Computed values

compound	space group	method	remark	result
intermetallic LiTiCu4	#216	r2SCAN	-	unit cell volume (Z = 4) 312.7 Å³
GaGe11	Cm	LDA	-	volume of the unit cell (Z = 2) 430.3 Å³
intermetallic NaInSn2	#19	r2SCAN+rVV10	-	unit cell volume 471.8 Å³; number of atoms in the cell 16
Mg3ZnSe4 (magnesium zinc selenide)	#8	LDA	-	cell volume 397.5 Å³; number of formula units Z 2
Sr4Cr2C (strontium chromium carbide)	#141	r2SCAN	not the ground state	unit cell volume (28 atoms) 943.5 Å³
CoC2N2S2	#12	rVV10	-	conventional cell volume (Z = 2) 214.1 Å³
intermetallic CoIr2Al3	#164	MACE-MPA-0 (machine-learned potential)	-	cell volume V (Z = 1) 78.88 Å³; volume per atom 13.15 Å³
intermetallic RuIr	#187	PBEsol	-	unit cell volume (2 atoms) 27.40 Å³